Computed values

Within r2SCAN shifted to the HSE06 gap, Ag2F8IrPd [P-1] is found to have a 589 nm refractive index for polarization 41° off the c-axis of 1.91, a 589 nm refractive index for polarization 49° off the c-axis of 2.16 and a refractive index at 589 nm for light polarized at 32° to b of 2.27. AsBa [C2/m] was studied in r2SCAN+rVV10 shifted to the HSE06 gap, where its refractive index nb at 589 nm equals 3.03, its index of refraction at 589 nm almost perpendicular to the ab-plane equals 3.13 and its refractive index for 589 nm light polarised at an angle of 4° to the a-axis equals 3.57. (PCl4)(ICl2) [P-421m] was studied in r2SCAN+rVV10 shifted to the HSE06 gap, where its ordinary-ray index of refraction at a wavelength of 589 nm equals 2.01 and its index of refraction along c at a wavelength of 589 nm equals 1.89. Within r2SCAN+rVV10 shifted to the HSE06 gap, Cs3CuK2P2 [R-3m] is found to have an ordinary-ray index of refraction at a wavelength of 589 nm of 2.81 and an index of refraction along c at a wavelength of 589 nm of 3.30.